DFT results

Compound & Space group & Functional & Result \\
\hline
CuFe(PO4)2 & R3 & r2SCAN+U shifted to the HSE06 gap & calculated absorption onset energy minus bandgap 0.14 eV; direct absorption edge (α = 10 μm⁻¹) 1.18 eV; absorption coefficient at 589 nm from direct transitions 26 per μm; theoretical maximum power conversion efficiency of a 0.5 μm thick solar cell from direct absorption 27.6 % \\
tetragonal LaY$_{14}$Sc & No. 123 & r²SCAN & ρλ figure of merit along the worst transport axis 23.0 ×10⁻¹⁶ Ω m²; degree of spin polarization of the current 2 % \\